Simulation summary

Task: estimate the r2SCAN result for TmScO2Te (No. 11).
Answer: distance to the next conduction band 0.00 eV, hole mass 0.51 m_e, hole density of states mass 1.5 m_e and effective density of valence states at 300 K 4.6e+19 per cm³